r2SCAN predicts that cubic ThPb₃ (space group Pm-3m) has a free-carrier plasma frequency of 6.49 eV, a Fermi-surface rms average of vF of 7.66 ×10⁵ m/s and a bulk resistivity × electron mean free path of 9.63 ×10⁻¹⁶ Ω m².

r2SCAN+SOC gives rhombohedral Ni₃PdPt₃ (space group R-3) a spin magnetization of 0.50 T.

r2SCAN+rVV10 gives LiFeSe2 (space group P1) a volumetric mass density of 4.04 g/cm^3, an energy above the lowest-energy combination of other phases of 28 meV per atom and a cohesive energy of 3.73 eV/atom.

r2SCAN gives orthorhombic LaCu₂AsN (space group Cmcm) (remark: metallic, and in good metals electrons carry most of the heat) a B/G of 1.99, a longitudinal sound velocity vL of 5.17 km/s, a speed of sound (transverse waves) of 2.84 km/s, a mean acoustic wave velocity of 3.16 km/s, a Debye temperature of 377 K and a minimum lattice contribution to the thermal conductivity of 0.97 W/mK.